Calculated properties

Calculations on Ca2Pd2Ag (space group Immm) with r2SCAN yield a percent change of axes for 1 percent of volume (a) of 0.23, a percent change of axes for 1 percent of volume (b) of 0.29 and a percent change of axes for 1 percent of volume (c) of 0.48.

Calculations on TiAu4 (space group I4/m) with r2SCAN yield a percent change of axes for 1 percent of volume (a) of 0.35 and a percent change of axes for 1 percent of volume (c) of 0.30.

Calculations on TiMoN2 (space group P4/mmm) with r2SCAN yield a percent change of axes for 1 percent of volume (a) of 0.34 and a percent change of axes for 1 percent of volume (c) of 0.32.

With r2SCAN, we obtain for anosovite-type Ta3N5 a percent change of axes for 1 percent of volume (a) of 0.27, a percent change of axes for 1 percent of volume (b) of 0.33 and a percent change of axes for 1 percent of volume (c) of 0.39.

With r2SCAN+rVV10, we obtain for BaSrSiSe4 (space group P21/m) a percent change of axes for 1 percent of volume (a) of 0.44, a percent change of axes for 1 percent of volume (b) of 0.34 and a percent change of axes for 1 percent of volume (c) of 0.18.

Calculations on Ti3InN (space group Cmcm) with r2SCAN yield a percent change of axes for 1 percent of volume (a) of 0.28, a percent change of axes for 1 percent of volume (b) of 0.52 and a percent change of axes for 1 percent of volume (c) of 0.20.

Calculations on rhombohedral Fe2(SO4)3 with r2SCAN+U yield a percent change of axes for 1 percent of volume (a) of 0.38 and a percent change of axes for 1 percent of volume (c) of 0.23.

Calculations on Ta3S4 (space group P63/m) with r2SCAN yield a percent change of axes for 1 percent of volume (a) of 0.49 and a percent change of axes for 1 percent of volume (c) of 0.02.

With r2SCAN, we obtain for V2Cu3Sb4 (space group P63/mmc) a percent change of axes for 1 percent of volume (a) of 0.32 and a percent change of axes for 1 percent of volume (c) of 0.35.

With r2SCAN, we obtain for InOF (space group Fddd) a percent change of axes for 1 percent of volume (a) of 0.45, a percent change of axes for 1 percent of volume (b) of 0.25 and a percent change of axes for 1 percent of volume (c) of 0.30.

Calculations on Li3CeSb2 (space group P-3m1) with r2SCAN yield a percent change of axes for 1 percent of volume (a) of 0.33 and a percent change of axes for 1 percent of volume (c) of 0.34.

Calculations on CsSn2Cl5 (space group I4/mcm) with r2SCAN+rVV10 yield a percent change of axes for 1 percent of volume (a) of 0.23 and a percent change of axes for 1 percent of volume (c) of 0.53.

With r2SCAN, we obtain for Ba4Ti3O10 (space group Fmm2) a percent change of axes for 1 percent of volume (a) of 0.38, a percent change of axes for 1 percent of volume (b) of 0.17 and a percent change of axes for 1 percent of volume (c) of 0.45.

Calculations on LaGaZrO5 (space group C2/c) with r2SCAN yield a percent change of axes for 1 percent of volume (a) of 0.58, a percent change of axes for 1 percent of volume (b) of 0.12 and a percent change of axes for 1 percent of volume (c) of 0.50.

Calculations on beta-Al2TiO5 (space group Cmcm) with r2SCAN yield a percent change of axes for 1 percent of volume (a) of 0.20, a percent change of axes for 1 percent of volume (b) of 0.38 and a percent change of axes for 1 percent of volume (c) of 0.43.

With r2SCAN+U, we obtain for wolframite-type NiMoO4 (space group P2/c) a percent change of axes for 1 percent of volume (a) of 0.38, a percent change of axes for 1 percent of volume (b) of 0.36 and a percent change of axes for 1 percent of volume (c) of 0.26.